Calculations on MnIr2Zn (space group P4/mmm) with DFT-PBEsol (remark: not the ground state) yield a bulk modulus B_0 of 264 GPa.